First-principles data

Crystal; Symmetry; Case; Theory; Result
Zr4Ni4Si3Ge; Pm; -; r2SCAN+rVV10; electronic density of states near the Fermi level (within about 0.4 eV) 0.424 states/eV per atom
nickel(III) phosphate; I41/a; under 6 GPa pressure; PBEsol; "electronic density of states near the Fermi level (within about 0.4 eV) 0.660 states/eV per atom; spin polarization ratio near the Fermi energy -55.55 %; maximum spin magnetic moment on a single atom 1.738 Bohr magnetons"
Sr2Ir2InSi; P4mm; -; r²SCAN; electronic density of states near the Fermi level (within about 0.4 eV) 0.433 states/eV per atom
A15 Nb3Ir; -; -; LDA; electronic density of states near the Fermi level (within about 0.4 eV) 0.769 states/eV per atom
Rh5Co; P4/mmm; under 6 GPa pressure; BLYP+SOC; "electronic density of states near the Fermi level (within about 0.4 eV) 1.374 states/eV per atom; maximum spin magnetic moment on a single atom 1.336 Bohr magnetons; maximum magnitude of the site-projected orbital moment 0.065 Bohr magnetons"
Hf2Ti2Al3; Cmmm; -; HSE06; electronic density of states near the Fermi level (within about 0.4 eV) 0.396 states/eV per atom
Fe5Co4Ni; P4/m; -; SOGGA; "electronic density of states near the Fermi level (within about 0.4 eV) 0.973 states/eV per atom; spin polarization ratio near the Fermi energy -67.85 %; maximum spin magnetic moment on a single atom 2.715 Bohr magnetons"
ZrPtIn; F-43m; neutral Pt-on-In antisite defect (Pt_In), 24-atom host supercell; r²SCAN; electronic density of states near the Fermi level (within about 0.4 eV) 1.078 states/eV per atom
Zr3Co4Ge4; Immm; -2.4% isotropic strain within the (001) plane; r2SCAN+rVV10; "electronic density of states near the Fermi level (within about 0.4 eV) 0.627 states/eV per atom; energy relative to the unstrained structure 20.07 meV/atom; mean biaxial stress (tension positive) -9.654 GPa"
TiVB2; Amm2; 1/1 superlattice; r2SCAN+rVV10; electronic density of states near the Fermi level (within about 0.4 eV) 0.419 states/eV per atom
In6AlP3As4; Cm; Sn-on-As substitution (Sn_As) (site 4 of 4), sublattice concentration 1/12; PBEsol; electronic density of states near the Fermi level (within about 0.4 eV) 0.434 states/eV per atom
GePb5C5Sn; Pmm2; -; HSE06; electronic density of states near the Fermi level (within about 0.4 eV) 0.107 states/eV per atom
Hf2AlN MAX phase; P63/mmc; neutral H interstitial, 32-atom cell; HSE06; electronic density of states near the Fermi level (within about 0.4 eV) 0.280 states/eV per atom
TaVPd10; C2/m; -; BEEF-vdW; "electronic density of states near the Fermi level (within about 0.4 eV) 0.817 states/eV per atom; spin polarization ratio near the Fermi energy 25.83 %; maximum spin magnetic moment on a single atom 1.413 Bohr magnetons"
MgZr3Ni8; Cm; neutral Mg-on-Zr antisite defect (Mg_Zr) (next to 1 Mg, 12 Ni and 3 Zr), 36-atom host supercell; LDA; electronic density of states near the Fermi level (within about 0.4 eV) 0.834 states/eV per atom
HfTiS2Se2; P-3m1; -; vdW-DF-cx; electronic density of states near the Fermi level (within about 0.4 eV) 0.359 states/eV per atom
PdNi2ZnCd2; I4mm; -; HSE06; "electronic density of states near the Fermi level (within about 0.4 eV) 0.289 states/eV per atom; mixing enthalpy with respect to P4/mmm PdNi2Zn3 and P4/mmm PdNi2Cd3 28.88 meV/atom"
Mn4Pt4BiSb3; P-43m; -; PBEsol; "electronic density of states near the Fermi level (within about 0.4 eV) 0.300 states/eV per atom; spin polarization ratio near the Fermi energy 63.87 %; G_Hill 28.68 GPa; VRH-averaged elastic modulus E 79.71 GPa; single-crystal elastic constant C11 146.7 GPa; single-crystal elastic constant C12 107.5 GPa"
MgSc5Mn3Ni3; Imm2; -; r²SCAN; "electronic density of states near the Fermi level (within about 0.4 eV) 0.826 states/eV per atom; spin polarization ratio near the Fermi energy -22.67 %; maximum spin magnetic moment on a single atom 4.190 Bohr magnetons"
Sr3Pd4Bi2Sb2; P-3m1; Sn-on-Sb substitution (Sn_Sb), dopant: Sn, 25%; r²SCAN; electronic density of states near the Fermi level (within about 0.4 eV) 0.408 states/eV per atom
La2Au3GaAl4; P-4m2; neutral La vacancy, 30-atom cell; r²SCAN; electronic density of states near the Fermi level (within about 0.4 eV) 0.435 states/eV per atom
CoPtPdCu; P4mm; -; PBEsol; "electronic density of states near the Fermi level (within about 0.4 eV) 0.877 states/eV per atom; spin polarization ratio near the Fermi energy -47.45 %; maximum spin magnetic moment on a single atom 1.984 Bohr magnetons"
Sn7C6Si; R3m; -; r²SCAN; electronic density of states near the Fermi level (within about 0.4 eV) 0.226 states/eV per atom
Cu2InO4; I41/a; neutral Cu-on-In antisite defect (Cu_In), 28-atom host supercell; r²SCAN; "electronic density of states near the Fermi level (within about 0.4 eV) 0.276 states/eV per atom; spin polarization ratio near the Fermi energy -0.25 %; net μ_spin per cell 1.898 Bohr magnetons; maximum spin magnetic moment on a single atom 0.636 Bohr magnetons"